First-principles data

* AlAuSc₂ in P4/mmm, No. 123: vdW-DF2 volume of the conventional unit cell 82.93 Å³, number of atoms in the cell 4, volume per atom 20.73 Å³
* Ir3CuAl4 in P4/mmm: r2SCAN volume of the conventional unit cell 106.3 Å³, number of formula units Z 1
* CaAl2C2 in P-3m1: HSEsol volume of the conventional unit cell (Z = 1) 63.50 Å³
* KRbH₂I₄ in I422, No. 97: r2SCAN volume of the conventional unit cell 586.2 Å³, number of atoms in the cell 16
* YPrO₂ in R-3m, No. 166: TM volume of the conventional unit cell (hexagonal axes) 236.7 Å³, number of formula units Z 3, volume per atom 19.73 Å³
* CuHg₅ in P4/mmm, No. 123: TM volume of the conventional unit cell (6 atoms) 123.9 Å³, volume per atom 20.65 Å³
* Ir₄Cu₃Si₂ in P-3m1, No. 164: HSE06 volume of the conventional unit cell (Z = 1) 113.8 Å³
* CsCN in Pmmn: HSE06 volume of the conventional unit cell (6 atoms) 191.6 Å³, volume per atom 31.94 Å³
* LiS₈ in P-1, No. 2: LDA volume of the conventional unit cell 172.6 Å³, number of atoms in the cell 9
* TiZr₂HfO₈ in Cmm2, No. 35: PET-OMat-S (machine-learned potential) volume of the conventional unit cell 296.9 Å³, number of formula units Z 2
* SbGe₂BiSe₅ in P3m1, No. 156: rev-vdW-DF2 volume of the conventional unit cell (9 atoms) 233.4 Å³, volume per atom 25.93 Å³
* CaLaPO in R-3m, No. 166: r2SCAN volume of the conventional unit cell (hexagonal axes) 549.9 Å³, number of atoms in the cell 24
* MgSnO3 in R3c: r²SCANh volume of the conventional unit cell (hexagonal axes, Z = 6) 330.3 Å³
* Al₄NiSr in Pmma, No. 51: r2SCAN volume of the conventional unit cell 228.7 Å³, number of formula units Z 2
* Ba3CaN2O in P4/mmm: r2SCAN volume of the conventional unit cell (7 atoms) 172.2 Å³
* Zn₄PdY in F-43m, No. 216: r2SCAN volume of the conventional unit cell (24 atoms) 387.6 Å³
* InAg in Imma, No. 74: vdW-DF-C09 volume of the conventional unit cell 164.3 Å³, number of atoms in the cell 8
* Ir₃NiMg₂Ge₄ in P-4m2, No. 115: r2SCAN volume of the conventional unit cell (10 atoms) 163.8 Å³, volume per atom 16.38 Å³
* ScSeF in C2/m, No. 12: r²SCAN+D3(BJ) volume of the conventional unit cell 212.5 Å³, number of formula units Z 4
* Sn2Pb2STe2Se in Pm: LDA volume of the conventional unit cell 227.1 Å³, number of formula units Z 1
* AlB₃As₄ in P-43m, No. 215: PBE volume of the conventional unit cell 130.5 Å³, number of atoms in the cell 8
* Cu₂Mg₂Sr₃As₄ in P-3m1, No. 164: r2SCAN volume of the conventional unit cell 257.9 Å³, number of formula units Z 1
* Zr4SiSb2 in I4/mcm: PBE volume of the conventional unit cell (28 atoms) 630.0 Å³
* Cu₂RhSc in P3, No. 143: r2SCAN volume of the conventional unit cell (Z = 19) 1071 Å³
* Ga₂SiO₃ in P4/n, No. 85: r2SCAN volume of the conventional unit cell (48 atoms) 827.0 Å³
* VNb₂N₃ in Amm2, No. 38: HSE06 volume of the conventional unit cell 119.0 Å³, number of formula units Z 2
* IrCsS₂ in P6₃/mmc, No. 194: PET-MAD-S 1.6 (machine-learned potential) volume of the conventional unit cell (8 atoms) 179.5 Å³
* TiWO₄ in I-4m2, No. 119: PET-MAD-S 1.6 (machine-learned potential) volume of the conventional unit cell (Z = 2) 133.3 Å³
* Cu₃Na₄KCl₁₂ in Im-3, No. 204: r2SCAN volume of the conventional unit cell 949.6 Å³, number of formula units Z 2, volume per atom 23.74 Å³
* wurtzite lithium bromide: PBEsol volume of the conventional unit cell 98.01 Å³, number of atoms in the cell 4
* Co₆MnMo in Pmm2, No. 25: r2SCAN volume of the conventional unit cell 92.40 Å³, number of atoms in the cell 8, volume per atom 11.55 Å³
* Mg2AsCl in R3m: PET-OMat-S+D3(BJ) (machine-learned potential) volume of the conventional unit cell (hexagonal axes, Z = 3) 304.3 Å³